Within r2SCAN meta-GGA, Y7ScO12 (C2/c) is found to have a mean vibrational wavenumber of the Y sublattice of 201 cm-1, a mean vibrational wavenumber of the Sc sublattice of 258 cm-1 and a mean vibrational wavenumber of the O sublattice of 404 cm-1.
Within r2SCAN meta-GGA, Ag2ZnGeSe4 (I-4) is found to have a mean vibrational wavenumber of the Ag sublattice of 72 cm-1, a mean vibrational wavenumber of the Zn sublattice of 140 cm-1, a mean vibrational wavenumber of the Ge sublattice of 195 cm-1 and a mean vibrational wavenumber of the Se sublattice of 150 cm-1.
Cd2OTe (I-42d) was studied in r2SCAN meta-GGA, where its average phonon frequency equals 170 cm-1, its first-moment Debye temperature equals 325 K, its largest phonon DOS gap equals 168 cm-1, its zero-point vibrational energy (ZPVE) equals 31.5 meV per atom and its specific heat cv at 298 K equals 0.250 J/(g K).
Within r2SCAN meta-GGA, HfRh3B (Pm-3m) is found to have an average phonon frequency of 232 cm-1, a first-moment Debye temperature of 446 K, a largest phonon DOS gap of 247 cm-1, a zero-point vibrational energy (ZPVE) of 43.2 meV per atom and a specific heat cv at 298 K of 0.217 J/(g K).
Within r2SCAN meta-GGA, MgCu4In (F-43m) is found to have a mean vibrational wavenumber of the Mg sublattice of 208 cm-1, a mean vibrational wavenumber of the Cu sublattice of 157 cm-1 and a mean vibrational wavenumber of the In sublattice of 103 cm-1.
Within r2SCAN meta-GGA, Mo3Co3C (Fd-3m) is found to have an average phonon frequency of 241 cm-1, a first-moment Debye temperature of 462 K, a zero-point vibrational energy (ZPVE) of 44.8 meV per atom and a specific heat cv at 298 K of 0.320 J/(g K).
Within r2SCAN meta-GGA, Ag2SiP2 (I-42d) is found to have a mean vibrational wavenumber of the Ag sublattice of 78 cm-1, a mean vibrational wavenumber of the Si sublattice of 346 cm-1 and a mean vibrational wavenumber of the P sublattice of 298 cm-1.
Within r²SCAN+U, MnSb2O4 (P4_2/mbc) is found to have a mean vibrational wavenumber of the Mn sublattice of 196 cm-1, a mean vibrational wavenumber of the Sb sublattice of 159 cm-1 and a mean vibrational wavenumber of the O sublattice of 400 cm-1.
TiMoC2 (R3m) was studied in r2SCAN meta-GGA, where its mean vibrational wavenumber of the Ti sublattice equals 313 cm-1, its mean vibrational wavenumber of the Mo sublattice equals 268 cm-1 and its mean vibrational wavenumber of the C sublattice equals 613 cm-1.
Within r²SCAN+rVV10, CaInBr3 (Cmcm) is found to have a mean vibrational wavenumber of the Ca sublattice of 177 cm-1, a mean vibrational wavenumber of the In sublattice of 46 cm-1 and a mean vibrational wavenumber of the Br sublattice of 86 cm-1.
Within r2SCAN meta-GGA, Ba7Bi(BO3)6 (R-3) is found to have a mean vibrational wavenumber of the Ba sublattice of 96 cm-1, a mean vibrational wavenumber of the Bi sublattice of 116 cm-1, a mean vibrational wavenumber of the B sublattice of 870 cm-1 and a mean vibrational wavenumber of the O sublattice of 424 cm-1.
Within r2SCAN meta-GGA, Cu2HgGeSe2S2 (C2) is found to have a mean vibrational wavenumber of the Cu sublattice of 114 cm-1, a mean vibrational wavenumber of the Hg sublattice of 58 cm-1, a mean vibrational wavenumber of the Ge sublattice of 194 cm-1, a mean vibrational wavenumber of the Se sublattice of 155 cm-1 and a mean vibrational wavenumber of the S sublattice of 261 cm-1.
TaO (Pm-3m) was studied in r2SCAN meta-GGA, where its average phonon frequency equals 307 cm-1, its first-moment Debye temperature equals 590 K, its largest phonon DOS gap equals 116 cm-1, its zero-point vibrational energy (ZPVE) equals 57.2 meV per atom and its specific heat cv at 298 K equals 0.204 J/(g K).
Within r2SCAN meta-GGA, Y2MoO6 (I4_1/acd) is found to have a mean vibrational wavenumber of the Y sublattice of 186 cm-1, a mean vibrational wavenumber of the Mo sublattice of 273 cm-1 and a mean vibrational wavenumber of the O sublattice of 436 cm-1.
Within r2SCAN meta-GGA, PbBiO(PO4) (P-1) is found to have a mean vibrational wavenumber of the Pb sublattice of 72 cm-1, a mean vibrational wavenumber of the Bi sublattice of 107 cm-1, a mean vibrational wavenumber of the P sublattice of 620 cm-1 and a mean vibrational wavenumber of the O sublattice of 442 cm-1.
EuCrTeO6 (P-31c) was studied in r2SCAN meta-GGA, where its average phonon frequency equals 374 cm-1, its first-moment Debye temperature equals 717 K, its largest phonon DOS gap equals 37 cm-1, its zero-point vibrational energy (ZPVE) equals 69.5 meV per atom and its specific heat cv at 298 K equals 0.392 J/(g K).
Cu2MgSnSe4 (P-42m) was studied in r2SCAN meta-GGA, where its mean vibrational wavenumber of the Cu sublattice equals 113 cm-1, its mean vibrational wavenumber of the Mg sublattice equals 248 cm-1, its mean vibrational wavenumber of the Sn sublattice equals 135 cm-1 and its mean vibrational wavenumber of the Se sublattice equals 148 cm-1.
Within r2SCAN meta-GGA, α-BaCu2Se2 is found to have a mean vibrational wavenumber of the Ba sublattice of 90 cm-1, a mean vibrational wavenumber of the Cu sublattice of 101 cm-1 and a mean vibrational wavenumber of the Se sublattice of 140 cm-1.
AgRuF6 (P-31c) was studied in r2SCAN meta-GGA, where its mean vibrational wavenumber of the Ag sublattice equals 84 cm-1, its mean vibrational wavenumber of the Ru sublattice equals 279 cm-1 and its mean vibrational wavenumber of the F sublattice equals 303 cm-1.
Within r2SCAN meta-GGA, LiMgAlF6 (P321) is found to have a mean vibrational wavenumber of the Li sublattice of 362 cm-1, a mean vibrational wavenumber of the Mg sublattice of 333 cm-1, a mean vibrational wavenumber of the Al sublattice of 468 cm-1 and a mean vibrational wavenumber of the F sublattice of 338 cm-1.